| Compound | Space group | Functional | Remark | Result |
|---|---|---|---|---|
| NbFeIrZn | No. 216 | r²SCAN | - | unit cell volume (16 atoms) 230.1 Å³ |
| FeAl4 | No. 87 | HSE | - | unit cell volume 137.9 Å³; number of atoms in the cell 10 |
| TiIrNi2Si8 | No. 65 | PET-OMat-S (machine-learned potential) | - | unit cell volume (Z = 2) 350.2 Å³ |
| SrHgSn | No. 186 | GGA-PBEsol | - | unit cell volume (Z = 2) 167.6 Å³; volume per atom 27.93 Å³ |
| W7Nb | No. 12 | GGA-PBE | - | unit cell volume 260.9 Å³; number of atoms in the cell 16 |
| GeBi2Se4 | R-3m | PET-OMat-S (machine-learned potential) | - | unit cell volume (hexagonal axes, Z = 3) 555.5 Å³ |
| cubic Na3Bi | - | r²SCAN | - | unit cell volume (Z = 4) 440.0 Å³ |
| NiIrCo2 | F222 | PET-OMat-S (machine-learned potential) | - | unit cell volume (Z = 4) 190.1 Å³; volume per atom 11.88 Å³ |
| TaNiPt2 | I4/mmm | r²SCAN | - | unit cell volume 115.8 Å³; number of atoms in the cell 8; volume per atom 14.47 Å³ |
| CuPt-ordered Ga2AsSb | - | LDA | - | unit cell volume (hexagonal axes) 300.2 Å³; number of formula units Z 3; volume per atom 25.02 Å³ |
| ScSnSe2I | No. 119 | PET-OMat-S (machine-learned potential) | - | unit cell volume 341.5 Å³; number of formula units Z 2; volume per atom 34.15 Å³ |
| CaIn2TiO6 | No. 146 | r²SCAN | - | unit cell volume (hexagonal axes, 30 atoms) 365.7 Å³ |
| FeSbO4 | No. 14 | r²SCAN+U | - | unit cell volume 133.6 Å³; number of formula units Z 2 |
| (C3H6O)(Br2) | C2/c | r²SCAN+rVV10 | - | unit cell volume (48 atoms) 615.8 Å³ |
| NiFeN | No. 123 | r²SCAN | - | unit cell volume (Z = 1) 29.22 Å³; volume per atom 9.740 Å³ |
| BiMg2O2(PO4) | No. 62 | r²SCAN | - | unit cell volume (Z = 4) 491.2 Å³ |
| Pt2Cu | No. 164 | r²SCAN+D4 | - | unit cell volume (3 atoms) 42.21 Å³; volume per atom 14.07 Å³ |
| BaSrTi2O6 | Fm-3m | B3LYP | - | unit cell volume 502.4 Å³; number of atoms in the cell 40 |
| CdPt3 | Pm-3m | MACE-MPA-0 (machine-learned potential) | - | unit cell volume 65.89 Å³; number of atoms in the cell 4; volume per atom 16.47 Å³ |
| La5Sn3 | P63/mcm | PET-OMAD-S (machine-learned potential) | doubtful: it relaxed to a cell whose proportions differ from the given one's by over 8% | unit cell volume (16 atoms) 515.7 Å³ |
| Re4Al7Ge | No. 99 | r²SCAN | - | unit cell volume 172.0 Å³; number of formula units Z 1; volume per atom 14.33 Å³ |
| BaSi | Pnma | GGA-PBEsol | - | unit cell volume 238.3 Å³; number of formula units Z 4; volume per atom 29.79 Å³ |
| TaNbN2 | Pmma | PET-OMat-S (machine-learned potential) | - | unit cell volume 86.68 Å³; number of formula units Z 2 |
| VW3 | No. 225 | r²SCAN | - | unit cell volume 243.5 Å³; number of atoms in the cell 16 |
| CaSc2S4 | Pnma | r²SCANh | - | unit cell volume (Z = 4) 580.4 Å³; volume per atom 20.73 Å³ |
| ZrAg2Sn | No. 225 | r²SCAN | - | unit cell volume (16 atoms) 315.6 Å³ |
| CsGeSbI6 | No. 149 | GGA-PBEsol | - | unit cell volume 436.0 Å³; number of formula units Z 1 |
| Ni8GeSi7 | No. 8 | GGA-PBE | - | unit cell volume 397.1 Å³; number of formula units Z 2 |
| MnPt4Fe5 | No. 83 | GGA-PBEsol | - | unit cell volume (10 atoms) 132.7 Å³; volume per atom 13.27 Å³ |
| Ba4Hf3O10 | I4/mmm | MACE-MPA-0+D3(BJ) (machine-learned potential) | - | unit cell volume (34 atoms) 528.7 Å³; volume per atom 15.55 Å³ |
| KSrSb | No. 62 | r²SCAN+rVV10 | - | unit cell volume (12 atoms) 470.9 Å³ |
| CdGe2I6 | No. 12 | SCAN+rVV10 | - | unit cell volume (18 atoms) 649.2 Å³ |